DFT results

Task: estimate the r2SCAN+rVV10 result for alpha-SnS (space group Pnma).
Answer: Vzz(Sn) -13.1 ×10²¹ V/m², ηQ(Sn) 0.36, Vzz(S) -4.05 ×10²¹ V/m², ηQ(S) 0.03, magnitude of CQ(S) 6.80 MHz and frequency of the uppermost S NQR line 3.40 MHz

Q: What does r²SCAN give for cubic HfZrRh4 (space group F-43m) (remark: without LO-TO splitting)?
A: The highest phonon wavenumber at q = 0 (without LO–TO splitting) is 312 1/cm.

Task: estimate the r²SCAN result for C54 TiGe2 (space group Fddd) (ε_[010] = +3%, uniaxial).
Answer: near-Fermi-level density of states (DOS, window half-width ≈ 0.2 eV) 0.347 states/eV per atom, energy relative to the unstrained structure 9.001 meV per atom and σ_uniaxial (tensile > 0) 6.056 GPa

Task: estimate the r²SCAN result for Rb2BaCdSb2 (space group Pmc21).
Answer: r2SCAN band gap without spin-orbit coupling 0.55 eV

Task: estimate the r2SCAN+rVV10 result for MgInTe2 (space group R-3m).
Answer: daylight transmittance of a 10 nm film 33 %, hyperbolic spectral bandwidth Δ(ħω) 0.00 eV and interband ε2 averaged over 800–2500 nm 0.72

Q: What does vdW-DF-C09 give for tetragonal HgAg2SiS4 (space group I-42m)?
A: The conduction-band effective mass is 0.14 m_e.

Task: estimate the r²SCAN result for monoclinic Sc6As3P2S (space group C2/m).
Answer: interband ε2 averaged over 800–2500 nm 4.8

Task: estimate the r2SCAN+U result for monoclinic AgCuRhTiO4 (space group Pm).
Answer: theoretical density 6.63 g/cm^3, decomposition energy (negative if stable) 77 meV per atom and DOS(EF) 0.11 per eV per atom

Task: estimate the r²SCAN result for the dilute limit of Sb doping in cubic LaIrSi (space group P213) (remark: it replaces Si).
Answer: ΔH_sol at saturation 1.27 eV and volume difference relative to the pure host 10.6 Å³ per solute atom

Q: What does r²SCAN give for cubic Ni2Au (space group Fd-3m)?
A: The CIE L* is 82, the redness (a*) is 1, the b* (CIELAB color) is 7 and the metric chroma C*ab is 7.

Q: What does HSE06 with spin-orbit coupling where it matters, at 300 K give for orthorhombic TlF (space group Cmcm)?
A: The m*_DOS,h (HSE06) is 2.05 m_e.

Task: estimate the LDA result for trigonal BaSr2ZrAl2O9 (space group P-3m1) (+1% (0001) biaxial strain).
Answer: near-Fermi-level density of states (DOS, window half-width ≈ 0.4 eV) 0.635 states/eV per atom

Q: What does r²SCAN give for tetragonal Mg4Pt5Cu (space group P4/mmm)?
A: The spectral reflectance R(λ) at 450 nm is 59 %, the spectral reflectance R(λ) at 550 nm is 60 %, the spectral reflectance R(λ) at 633 nm is 62 % and the spectral reflectance R(λ) at 650 nm is 62 %.

Q: What does r²SCAN give for cubic MnRhZnGa (space group F-43m)?
A: The local magnetic moment on Mn is 3.73 μ_B, the local magnetic moment on Rh is 0.15 μ_B, the local magnetic moment on Zn is -0.04 μ_B and the local magnetic moment on Ga is -0.07 μ_B.

Task: estimate the r²SCAN result for the 119Sn Mössbauer spectrum of Ac3Ga5SnO14 (space group P321).
Answer: Sn isomer shift relative to CaSnO3 or SnO2 0.10 mm/s, nuclear quadrupole splitting of Sn 0.34 mm/s, Vzz(Sn) -4.07 ×10²¹ V/m² and ηQ(Sn) 0.00

Q: What does r²SCAN give for CrB-type ScSi (001) (top layer ScSi, then ScSi)?
A: The vacuum work function is 3.67 eV.

Q: What does r2SCAN with HSE06 band edges give for a Zr atom occupying a La lattice site in monoclinic La2ScAlO6 (space group P21/c) (under the most favorable growth conditions for the defect)?
A: The defect formation energy ΔHD,q (q = +1, EF = EV) is -2.46 eV, the defect formation energy ΔHD,q (q = 0, EF = EV) is 2.51 eV, the defect formation energy ΔHD,q (q = -1, EF = EV) is 7.62 eV, the defect formation energy ΔHD,q (q = -2, EF = EV) is 13.26 eV and the defect formation energy ΔHD,q (q = -3, EF = EV) is 19.05 eV.

Task: estimate the LDA result for KLiCdSe2 (space group P3m1) (remark: doubtful: it includes the strain energy of another functional's geometry).
Answer: formation energy -1.01 eV atom⁻¹

Q: What does PET-MAD corrected by r2SCAN, by classical dynamics give for BN (space group P63/mmc) (temperature: 1600)?
A: The mean linear thermal expansion coefficient from 300 to 1600 K by molecular dynamics with a DFT-corrected potential is 20.2 ppm/°C.

Task: estimate the HSE06 result for Ag2NiNpO6 (space group R-3).
Answer: calculated bandgap energy 0.00 eV

Task: estimate the HISS result for tetragonal La2O (space group P4/mmm).
Answer: calculated bandgap energy 0.00 eV

Q: What does r²SCAN give for CsSiF5 (space group Imm2)?
A: The effective electron mass in the a direction is 0.59 m_e, the electron mass parallel to the c-axis is 0.59 m_e and the effective mass of electrons along the crystallographic b axis is 0.65 m_e.

Q: What does r²SCAN give for orthorhombic Sr3Pt3Zn (space group Cmcm)?
A: The ε″ (interband, 0.5 eV) is 47, the ε″ (interband, 0.75 eV) is 38, the ε″ (interband, 1 eV) is 29, the ε″ (interband, 1.25 eV) is 18, the ε″ (interband, 1.5 eV) is 13 and the ε″ (interband, 2 eV) is 10.

Task: estimate the r2SCAN+rVV10 result for tetragonal Ba2RhZnN (space group P4/mmm).
Answer: mean Bader basin volume V_Bader of Ba 27.0 Å^3, mean Bader basin volume V_Bader of Rh 26.3 Å^3, mean Bader basin volume V_Bader of Zn 30.9 Å^3 and mean Bader basin volume V_Bader of N 12.9 Å^3

Task: estimate the r2SCAN+rVV10 result for MoSeS/ZrSe2 bilayer.
Answer: binding energy between the layers 15.64 meV Å⁻², interlayer spacing 3.361 Å and potential step due to the interface dipole -0.018 eV

Q: What does r2SCAN+rVV10 give for triclinic C12H15ClN2OS (space group P-1)?
A: The Vzz(O) is -18.3 ×10²¹ V/m², the ηQ(O) is 0.94, the magnitude of CQ(O) is 11.3 MHz, the frequency of the uppermost O NQR line is 3.03 MHz, the Vzz(S) is -21.9 ×10²¹ V/m² and the ηQ(S) is 0.72.

Task: estimate the HSE06 result for monoclinic Ag3FeBr2F6 (space group C2).
Answer: calculated bandgap energy 0.00 eV

Q: What does r²SCAN give for monoclinic La2NiAuZn (space group P21/m)?
A: The formation energy is -0.55 eV atom⁻¹.

Q: What does r²SCAN give for trigonal Sr3ZnTc2O9 (space group P-3m1)?
A: The mh* (ab plane) is 1.9 m_e and the effective mass of holes in the c direction is 10 m_e.

Task: estimate the r2SCAN+rVV10 result for monoclinic Ga4SnSe7 (space group Pc).
Answer: occupation n_4s per Ga atom 1.0, centre of gravity of the occupied Ga 4s states with respect to the top of the valence band -7.02 eV, occupation n_4p per Ga atom 1.7, occupation n_5s per Sn atom 1.9, centre of gravity of the occupied Sn 5s states with respect to the top of the valence band -5.13 eV and occupation n_5p per Sn atom 1.7

Task: estimate the PBEsol result for rhombohedral Mg2CdZnTe4 (space group R3m).
Answer: formation energy -0.59 eV atom⁻¹

Task: estimate the r²SCAN result for tetragonal Cu2GaAlS4 (101) (space group I-4) (top layer Cu, then S, Cu, S and Al, from the bulk band edges).
Answer: valence band maximum below the vacuum level 5.36 eV